{"formula": "NaMgBO3", "sg": "C2/c", "case": "hole transport", "xc": "r²SCAN with spin–orbit coupling", "Seebeck coefficient (1e+18 cm⁻³ doping, 300 K) [μV K⁻¹]": 632, "Seebeck coefficient (1e+19 cm⁻³ doping, 300 K) [μV K⁻¹]": 434, "Seebeck coefficient (1e+20 cm⁻³ doping, 300 K) [μV K⁻¹]": 242, "Seebeck coefficient (1e+21 cm⁻³ doping, 300 K) [μV K⁻¹]": 92}
{"formula": "Bi6O8Te", "sg": "R-3", "xc": "the study of doping limits (r²SCAN, against HSE06's band edges)", "E_F − E_V at the p-type doping limit [eV]": 1.12}
{"formula": "K2Ni(CO3)(PO4)", "sg": "P21/m", "xc": "r²SCAN+U", "mean atomic volume [A^3/atom]": 14}
{"formula": "Zr3GaO", "sg": "Cmcm", "case": "neutral Ga vacancy (V_Ga), 30-atom supercell", "xc": "PBEsol", "near-Fermi-level density of states (DOS, window half-width ≈ 0.4 eV) [states/eV per atom]": 0.642}
{"formula": "BaYCoMnO5", "sg": "Cm", "xc": "r²SCAN+U", "transport spin polarization P_t [%]": 6}
{"formula": "Ba2YAlS5", "sg": "Cmc21", "xc": "r²SCAN", "remark": "signs depend on the cell's orientation", "nonlinear optical coefficient d32 [pm/V]": 3.26, "nonlinear optical coefficient d31 [pm/V]": -2.46, "nonlinear optical coefficient d33 [pm/V]": 2.37}
{"formula": "Mg2Pd", "sg": "I4/mcm", "case": "(101) surface plane, 4.2 Å thick film", "xc": "MS-PBEl", "remark": "doubtful: it includes the strain energy of another functional's geometry", "surface energy σ [J m⁻²]": 1.0}
{"formula": "Sr3WO6", "sg": "R-3", "xc": "r²SCAN", "E above hull [meV per atom]": 22, "energy of cohesion [eV/atom]": 6.01, "density ρ [g/cm3]": 5.63, "formation enthalpy with spin-orbit coupling [eV/atom]": -2.966}
{"formula": "monoclinic CoSb2", "case": "conduction electrons", "xc": "r²SCAN with spin–orbit coupling", "remark": "The undoped crystal's own electrons and holes change the coefficient by 10 μV/K or more up to 10²¹ per cm³ at 300 K, up to 10²¹ at 600 K and up to 10²¹ at 900 K, and the second set's often at heavier doping and lower temperature too. Those values, of which some even have their sign reversed, hang on the overlap, and on giving electrons and holes the same relaxation time. HSE06 gives these bands no gap", "maximum PF/τ at 300 K [×10¹⁰ W/(m K² s)]": 21, "maximum PF/τ at 600 K [×10¹⁰ W/(m K² s)]": 41, "maximum PF/τ at 900 K [×10¹⁰ W/(m K² s)]": 45}
{"formula": "BaCuAs", "sg": "P213", "case": "(001) surface, 6.6 Å film", "xc": "PBEsol", "CBM depth below vacuum [eV]": 2.2}
{"formula": "GdSc3(BO3)4", "sg": "R32", "xc": "r²SCAN", "E_f [eV/atom]": -3.3}
{"formula": "Tl4Y3UTe8", "sg": "R-3m", "xc": "r²SCAN+rVV10", "E above hull [meV per atom]": 3, "energy of cohesion [eV/atom]": 4.17, "density ρ [g/cm3]": 7.03, "formation enthalpy with spin-orbit coupling [eV/atom]": -1.093}
{"formula": "Li2Sr3In", "sg": "P-3m1", "xc": "r²SCAN", "calculated E_g [eV]": 0.0}
{"formula": "MgCN2", "sg": "P6_3/mmc", "case": "Au substituting for Mg (Au_Mg), sublattice concentration 1/18", "xc": "TASK", "total spin moment per cell [μB]": 0.998, "maximum local spin moment [μB]": 0.438}
{"formula": "Al2B4As3PSb2", "sg": "Cm", "case": "+3% [010] uniaxial strain, lateral dimensions fixed", "xc": "r²SCANh+SOC", "calculated E_g [eV]": 0.9}
{"formula": "Cu2AsTe", "sg": "P-6m2", "case": "in the unit cell of Pd2AsTe", "xc": "HSE06", "calculated E_g [eV]": 0.0}
{"formula": "Tl6SI4", "sg": "P4/mnc", "xc": "r²SCAN+rVV10", "remark": "without LO-TO splitting", "top zone-centre optical mode [cm⁻¹]": 179}
{"formula": "MnNi4Au", "sg": "F-43m", "xc": "r²SCAN", "E_f [eV/atom]": -0.1}
{"formula": "La6Mg5Zn", "sg": "Cmmm", "xc": "r²SCAN", "DOS(E_F) [per eV per atom]": 1.03}
{"formula": "olivine-type Li2ZnI4", "xc": "r²SCAN+rVV10", "average Bader volume per Li atom [Å^3]": 4.2, "average Bader volume per Zn atom [Å^3]": 15.4, "average Bader volume per I atom [Å^3]": 48.3}
{"formula": "wurtzite MnSe", "xc": "r²SCAN", "effective hole mass parallel to the ab plane [m₀]": 0.99, "m_h* along c [m₀]": 7.7}
{"formula": "WMn3B4", "sg": "Pm", "xc": "r²SCAN", "d ln M/d ln V": 1.30, "modulus of hydrostatic compression [GPa]": 251}
{"formula": "rhombohedral LaAlO3", "xc": "r²SCAN", "density ρ [g/cm3]": 6.51, "formation energy ΔE_cp relative to the most competing phases [meV per atom]": -69, "energy of cohesion [eV/atom]": 6.83, "expt.": "density 6.532 g/cm³ (perovskite, from unit-cell volume)"}
{"formula": "SrMnSi4O10", "sg": "P4/ncc", "xc": "r²SCAN+U", "effective hole mass parallel to the ab plane [m₀]": 29}
{"formula": "Ga2BiSb", "sg": "I-42d", "xc": "r²SCAN+rVV10", "PDOS(E_F) of gallium 4s orbitals per eV per atom of Ga": 0.00, "PDOS(E_F) of gallium 4p orbitals per eV per atom of Ga": 0.001, "PDOS(E_F) of bismuth 6s orbitals per eV per atom of Bi": 0.00, "PDOS(E_F) of bismuth 6p orbitals per eV per atom of Bi": 0.005, "PDOS(E_F) of antimony 5s orbitals per eV per atom of Sb": 0.00, "PDOS(E_F) of antimony 5p orbitals per eV per atom of Sb": 0.005}
{"formula": "Zn2AuCu", "sg": "P4/mmm", "case": "in the unit cell of Pt2AuCu", "xc": "r²SCAN", "near-Fermi-level density of states (DOS, window half-width ≈ 0.2 eV) [states/eV per atom]": 0.265, "avg. Fermi velocity v_F [10⁵ m/s]": 10.06, "Drude plasma energy ħω_p averaged over directions [eV]": 8.689, "bare in-plane plasma frequency ω_p,ab [eV]": 8.785, "Drude ħω_p (c-axis component) [eV]": 8.494, "⟨ρλ⟩ (orientational average) [10⁻¹⁶ Ω m²]": 8.354}
{"formula": "ordered GaP0.8Sb0.2", "sg": "R3m", "xc": "PBEsol", "min. optical phonon freq. at Γ (imag. as negative) [cm⁻¹]": 40.28, "orientation-averaged phonon thermal conductivity at 300 K [W/m-K]": 22.31, "phonon thermal conductivity perpendicular to the c-axis at 300 K [W/m-K]": 27.72, "mean phonon thermal conductivity κ_ph at 300 K, excluding phonon-isotope scattering [W/m-K]": 23.15}
{"formula": "amorphous Sb32As25Te43", "xc": "r²SCAN", "remark": "a learned potential made the glass", "static dielectric constant": 45.860}
{"formula": "La6Sb2As3Te", "sg": "C2/m", "xc": "r²SCAN+rVV10", "DOS(E_F) [per eV per atom]": 0.22}
{"formula": "Hf4BiSbP2", "sg": "P-6m2", "xc": "r²SCAN", "shear modulus of elasticity [GPa]": 72.5, "tensile modulus [GPa]": 182, "Poisson ratio": 0.26, "density ρ [g/cm3]": 11, "modulus of hydrostatic compression [GPa]": 124, "Ranganathan–Ostoja-Starzewski anisotropy index": 0.68}
{"formula": "Cu2ZrS3", "sg": "C2/m", "case": "conduction electrons", "xc": "r²SCAN with spin–orbit coupling", "remark": "The undoped crystal's own electrons and holes change the coefficient by 10 μV/K or more up to 10¹⁸ per cm³ at 600 K and up to 10¹⁹ at 900 K, and the second set's often at heavier doping and lower temperature too. Those values hang on the gap, and on giving electrons and holes the same relaxation time. r2SCAN usually makes a gap too narrow", "maximum power factor divided by relaxation time at 300 K with a Seebeck coefficient magnitude of at least 100 μV/K [×10¹⁰ W/(m K² s)]": 5.8}
{"formula": "Y3Mg3Cu2Ag", "sg": "P-62m", "xc": "r²SCAN", "remark": "metallic, and in good metals electrons carry most of the heat", "B/G": 2.96, "longitudinal acoustic velocity [km s⁻¹]": 4.34, "transverse sound velocity [km s⁻¹]": 2.10, "average elastic wave velocity v_m [km s⁻¹]": 2.36, "T_Debye [K]": 250, "κ_L,min [W/m-K]": 0.60}